First-principles data

r2SCAN+U gives Li6FeO6 [R-3] a saturation magnetization of 0.41 T and a spin polarisation at the Fermi level of -100 %. r2SCAN+rVV10 shifted to the HSE06 gap predicts that C₁₂H₁₀Cl₃P [C2/c] has a direct absorption edge (α = 1 μm⁻¹) of 4.60 eV, a calculated absorption onset relative to the band gap of 0.07 eV, a direct absorption edge (α = 10 μm⁻¹) of 4.64 eV, a direct contribution to the absorption coefficient at 589 nm of 0.00 per μm and a theoretical maximum power conversion efficiency of a 0.5 μm thick solar cell from direct absorption of 0.0 %.